{"formula": "Cs3ZnVSe5", "sg": "C2/m", "xc": "r²SCAN+rVV10", "unit cell volume (40 atoms) [Å³]": 1395}
{"formula": "CsNaHg2P2", "sg": "Ibam", "xc": "r2SCAN", "volume of the unit cell [Å³]": 770.9, "number of formula units Z": 4}